r²SCAN gives monoclinic CrFe2SnC (C2/m, no. 12) an E_hull of 130 meV atom⁻¹, a cohesive energy of 4.61 eV per atom, an electronic DOS g(E_F) of 0.42 per eV per atom, a band value of the electronic specific heat coefficient of 4.95 mJ/(mol K²), a density of 7.68 g cm⁻³ and a spin-orbit-corrected formation energy per atom of 0.129 eV per atom.
r²SCAN gives monoclinic La5Cu2 (C2/c, no. 15) an E_hull of 25 meV atom⁻¹, a cohesive energy of 3.99 eV per atom, an electronic DOS g(E_F) of 1.03 per eV per atom, a band value of the electronic specific heat coefficient of 16.94 mJ/(mol K²) and a density of 6.38 g cm⁻³.
r²SCAN predicts that Mg3CoPd2In3 (P-62m) has an E_hull of 66 meV atom⁻¹, a cohesive energy of 3.14 eV per atom, an electronic DOS g(E_F) of 0.33 per eV per atom, a band value of the electronic specific heat coefficient of 7.11 mJ/(mol K²) and a density of 7.02 g cm⁻³.
r2SCAN+U gives BaLaFe2O6 (Fm-3m) an E_hull of 48 meV atom⁻¹, an electronic DOS g(E_F) of 0.12 per eV per atom, a band value of the electronic specific heat coefficient of 2.9 mJ/(mol K²) and a density of 6.59 g cm⁻³.
r2SCAN+rVV10 gives monoclinic ordered Zr2Te2.5Se0.5 (C2/m, no. 12) an E_hull of 77 meV atom⁻¹, a cohesive energy of 5.02 eV per atom, an electronic DOS g(E_F) of 0.32 per eV per atom, a band value of the electronic specific heat coefficient of 3.70 mJ/(mol K²), a density of 6.61 g cm⁻³ and a spin-orbit-corrected formation energy per atom of -1.097 eV per atom.
r²SCAN predicts that Y2PdCu3Al4 (P-4m2) has an E_hull of 47 meV atom⁻¹, a cohesive energy of 4.40 eV per atom, an electronic DOS g(E_F) of 0.47 per eV per atom, a band value of the electronic specific heat coefficient of 11.1 mJ/(mol K²) and a density of 5.57 g cm⁻³.
r²SCAN predicts that orthorhombic Pd2Pt5Bi (Pbam, no. 55) has an E_hull of 61 meV atom⁻¹, a cohesive energy of 4.90 eV per atom, an electronic DOS g(E_F) of 0.88 per eV per atom, a band value of the electronic specific heat coefficient of 16.64 mJ/(mol K²), a density of 17.84 g cm⁻³ and a spin-orbit-corrected formation energy per atom of 0.005 eV per atom.
r2SCAN+rVV10 gives orthorhombic Y5BiTe4 (Immm, no. 71) an E_hull of 23 meV atom⁻¹, a cohesive energy of 4.90 eV per atom, an electronic DOS g(E_F) of 0.52 per eV per atom, a band value of the electronic specific heat coefficient of 12.2 mJ/(mol K²), a density of 6.58 g cm⁻³ and a spin-orbit-corrected formation energy per atom of -1.460 eV per atom.
r²SCAN gives monoclinic Ba3Zn5 (C2/m, no. 12) an E_hull of 82 meV atom⁻¹, a cohesive energy of 1.82 eV per atom, an electronic DOS g(E_F) of 0.57 per eV per atom, a band value of the electronic specific heat coefficient of 10.72 mJ/(mol K²) and a density of 5.38 g cm⁻³.
r²SCAN gives orthorhombic SrLa4N5 (Immm, no. 71) an E_hull of 61 meV atom⁻¹, a cohesive energy of 5.45 eV per atom, an electronic DOS g(E_F) of 0.61 per eV per atom, a band value of the electronic specific heat coefficient of 14.5 mJ/(mol K²) and a density of 6.38 g cm⁻³.
r2SCAN+rVV10 gives orthorhombic CsTl5Bi2 (Immm, no. 71) an E_hull of 51 meV atom⁻¹, a cohesive energy of 2.32 eV per atom, an electronic DOS g(E_F) of 0.40 per eV per atom, a band value of the electronic specific heat coefficient of 7.60 mJ/(mol K²), a density of 9.15 g cm⁻³ and a spin-orbit-corrected formation energy per atom of -0.138 eV per atom.
r²SCAN gives Ta2NbZn (P4/mmm) an E_hull of 92 meV atom⁻¹, a cohesive energy of 5.96 eV per atom, an electronic DOS g(E_F) of 0.79 per eV per atom, a band value of the electronic specific heat coefficient of 7.44 mJ/(mol K²), a density of 12.73 g cm⁻³ and a spin-orbit-corrected formation energy per atom of -0.010 eV per atom.